According to HSE06 hybrid DFT, rhombohedral Al4C3 in R-3m has a calculated least direct gap of 2.89 eV.